Simulation summary

zinc-blende ZnS (space group F-43m); PBEsol; formation energy: -0.82 eV/atom [lab value: formation enthalpy = -205.98 kJ/mol (sphalerite, 298.15 K)]
calomel (HgCl); rev-vdW-DF2; formation energy: -0.64 eV/atom [lab value: formation enthalpy = -265 kJ/mol for Hg2Cl2 (298 K)]
InHg2Zr5 (space group I4/mmm); r2SCAN; formation energy: -0.27 eV/atom
In5NAs4 (space group Imm2); optB86b-vdW (remark: doubtful: it includes the strain energy of another functional's geometry); formation energy: -0.07 eV/atom
AlNi5 (space group Cmmm); r2SCAN; formation energy: -0.27 eV/atom
Zn2PbO3 (space group Immm); optB88-vdW; formation energy: -1.43 eV/atom
IrLa6Se3S2 (space group C2/m); r2SCAN+rVV10; formation energy: -2.09 eV/atom
Cr2Mo (space group Fd-3m); r2SCAN; formation energy: 0.30 eV/atom
AgSbTe (space group C2/m); rev-vdW-DF2; formation energy: 0.07 eV/atom
Cr8Fe3MgO16 (space group P-4m2); r2SCAN+U; formation energy: -2.28 eV/atom
BaRhIn (space group P213); r2SCAN; formation energy: -0.47 eV/atom
ordered Zr0.75Hf0.25N (space group Pmm2); r2SCAN+D3(BJ)-ATM; formation energy: -1.95 eV/atom